Calculated properties

Au2NiRh in No. 99 by r²SCAN → ⟨q_Bader⟩(Ni) 0.32 e, ⟨q_Bader⟩(Rh) -0.04 e, ⟨q_Bader⟩(Au) -0.14 e
(100) ordered Mg0.2Zn0.8Se surface in No. 82 by r²SCAN+rVV10 → surface energy σ 0.7 J/m2